r2SCAN+U run on monoclinic BaSr2VF8 [No. 10] finished: elastic stiffness C44 = 28.4 GPa, elastic stiffness C55 = 28.6 GPa, elastic stiffness C66 = 30.3 GPa, elastic stiffness C15 = -5.6 GPa, elastic stiffness C25 = 2.3 GPa, elastic stiffness C35 = -2.1 GPa
r²SCAN run on trigonal SrTiIrO6 [No. 149], temp. 300 K finished: single-grain lattice thermal conductivity κl (a axis, 100 nm grain) = 3.2 W m⁻¹ K⁻¹, κL along b in a single 100 nm grain = 3.2 W m⁻¹ K⁻¹, lattice thermal conductivity along the c axis within a single 100 nm grain = 1.9 W m⁻¹ K⁻¹
WC run on pyrite-type SiN2 finished: calculated band gap = 5.10 eV
r²SCAN run on monoclinic Ba4PdAg2 [No. 12] finished: Ba 5p PDOS per atom integrated over occupied states = 6.0, normalized first moment of the occupied Ba 5p projected density of states about EF = -14.41 eV, Pd 4d PDOS per atom integrated over occupied states = 9.7, normalized first moment of the occupied Pd 4d projected density of states about EF = -2.87 eV, Ag 4d PDOS per atom integrated over occupied states = 9.9, normalized first moment of the occupied Ag 4d projected density of states about EF = -4.92 eV
r²SCAN run on trigonal Sc3NbSn2C2 [No. 156] finished: bare Drude plasma energy = 3.65 eV, minimum unscreened plasma energy over polarizations = 1.66 eV, lowest-energy plasmon = 14.81 eV, fraction of incident sunlight absorbed by an opaque specimen = 47 %, fraction of daylight transmitted by a 10-nm-thick film = 27 %, hyperbolic bandwidth = 0.00 eV
r²SCAN run on orthorhombic Zr6RuN4 [No. 63] finished: hyperbolic bandwidth = 0.00 eV, average imaginary part of the interband relative permittivity (800–2500 nm) = 40
r²SCAN run on monoclinic Ca2RhNbO6 [No. 14] finished: highest phonon frequency ω_max = 788 cm⁻¹, average phonon wavenumber = 350 cm⁻¹, Debye temp. (from avg. phonon frequency) = 671 K, max. phononic bandgap width = 55 cm⁻¹, ZPE = 65.1 meV atom⁻¹, constant-volume specific heat capacity at 298 K = 0.521 kJ/(kg K)
r²SCAN run on Cr5P3 [P63/mcm] finished: Vzz(P) = 4.78 ×10²¹ V/m², EFG asymmetry (P) = 0.07